Calculations on RbPH (P1) with DFT-r2SCAN yield a unit cell volume (6 atoms) of 172.2 Å³.

With DFT-PBEsol, we obtain for RbBiCl6 (R-3m) a unit cell volume (hexagonal axes) of 800.0 Å³ and a number of atoms in the cell of 24.

With r²SCAN+rVV10, we obtain for NaSi3BO8 (P-1) a unit cell volume of 293.8 Å³ and a number of atoms in the cell of 26.

With MACE-MPA-0 (machine-learned potential), we obtain for NiAgAl2 (R3m) a unit cell volume (hexagonal axes, 12 atoms) of 180.6 Å³.

Calculations on O3-NaCoO2 (R-3m) with MACE-MPA-0 (machine-learned potential) yield a unit cell volume (hexagonal axes, 12 atoms) of 120.2 Å³.

With DFT (LDA), we obtain for Sc2AgZn (Cmcm) a unit cell volume of 284.0 Å³ and a number of atoms in the cell of 16.

Calculations on V3Co4B7 (Cmcm) with DFT-r2SCAN yield a unit cell volume of 469.3 Å³ and a number of atoms in the cell of 56.

Calculations on CdCl2 (P-4m2) with PET-MAD-S 1.6+D3(BJ) (machine-learned potential) yield a unit cell volume (Z = 1) of 83.46 Å³.